Ba2YScS5 [Cmc21] by r2SCAN+rVV10 and r2SCAN (remark: signs depend on the cell's orientation) => piezoelectric strain tensor component d15 8.4 pC/N, piezoelectric strain tensor component d24 2.5 pC/N, piezoelectric strain tensor component d31 -1.1 pC/N, piezoelectric strain tensor component d32 0.9 pC/N, piezoelectric strain tensor component d33 4.0 pC/N
ordered Cd0.5Zn0.5Te0.5Se0.5 [R3m] by r2SCAN+rVV10 and r2SCAN (remark: signs depend on the cell's orientation) => piezoelectric strain tensor component d15 -2.9 pC/N, piezoelectric strain tensor component d22 1.6 pC/N, piezoelectric strain tensor component d31 0.0 pC/N, piezoelectric strain tensor component d33 0.7 pC/N
SbP3O9 [Cc] by r2SCAN (remark: signs depend on the cell's orientation) => piezoelectric strain tensor component d31 1.2 pC/N, piezoelectric strain tensor component d32 2.4 pC/N, piezoelectric strain tensor component d33 -7.0 pC/N, piezoelectric strain tensor component d35 5.1 pC/N
MgV5O12 [P1] by r2SCAN+U and HSE06 (remark: signs depend on the cell's orientation) => piezoelectric strain tensor component d11 0.0 pC/N, piezoelectric strain tensor component d12 -0.8 pC/N, piezoelectric strain tensor component d13 -0.9 pC/N, piezoelectric strain tensor component d14 -1.0 pC/N, piezoelectric strain tensor component d15 4.4 pC/N, piezoelectric strain tensor component d16 -2.7 pC/N
orthorhombic silver indium disulfide by r2SCAN (remark: signs depend on the cell's orientation) => piezoelectric strain tensor component d15 -16.0 pC/N, piezoelectric strain tensor component d24 -13.6 pC/N, piezoelectric strain tensor component d31 -5.4 pC/N, piezoelectric strain tensor component d32 -5.4 pC/N, piezoelectric strain tensor component d33 9.9 pC/N
melilite-type Er2Be2GeO7 by r2SCAN (remark: signs depend on the cell's orientation) => piezoelectric strain tensor component d14 3.7 pC/N, piezoelectric strain tensor component d36 1.9 pC/N
3R-zinc thioindate by r2SCAN+rVV10 and r2SCAN (remark: signs depend on the cell's orientation) => piezoelectric strain tensor component d15 3.5 pC/N, piezoelectric strain tensor component d22 -0.1 pC/N, piezoelectric strain tensor component d31 -1.0 pC/N, piezoelectric strain tensor component d33 17.8 pC/N
4H-ZnSe [P63mc] by r2SCAN (remark: signs depend on the cell's orientation) => piezoelectric strain tensor component d15 -0.9 pC/N, piezoelectric strain tensor component d31 -0.3 pC/N, piezoelectric strain tensor component d33 0.3 pC/N
niobium oxydiiodide (NbOI2) [C2] by r2SCAN+rVV10 and r2SCAN (remark: signs depend on the cell's orientation) => piezoelectric strain tensor component d14 -0.9 pC/N, piezoelectric strain tensor component d16 1.6 pC/N, piezoelectric strain tensor component d21 -9.1 pC/N, piezoelectric strain tensor component d22 41.7 pC/N, piezoelectric strain tensor component d23 -4.0 pC/N, piezoelectric strain tensor component d25 -2.1 pC/N
Ga3AsTeSe2 [Cm] by r2SCAN+rVV10 and r2SCAN (remark: signs depend on the cell's orientation) => piezoelectric strain tensor component d11 1.2 pC/N, piezoelectric strain tensor component d12 0.4 pC/N, piezoelectric strain tensor component d13 0.6 pC/N, piezoelectric strain tensor component d15 6.4 pC/N, piezoelectric strain tensor component d24 3.7 pC/N, piezoelectric strain tensor component d26 5.5 pC/N
CH5FO4PSc [P212121] by r2SCAN+rVV10 and r2SCAN (remark: signs depend on the cell's orientation) => piezoelectric strain tensor component d14 -1.3 pC/N, piezoelectric strain tensor component d25 -6.0 pC/N, piezoelectric strain tensor component d36 -4.0 pC/N